Computed values

crystal & space group & theory & α$_{a}$ (300 K) [ppm/K] & b-axis CTE at 300 K [ppm/K] & axial thermal expansivity α$_{c}$ at 300 K [ppm/K] \\
\hline
Ge$_{3}$Y & Cmcm, No. 63 & DFT (r2SCAN) & 30.0 & 4.2 & 17.4 \\
CGeV$_{3}$ & Cmcm, No. 63 & DFT (r2SCAN) & -1.4 & 21.0 & 6.0 \\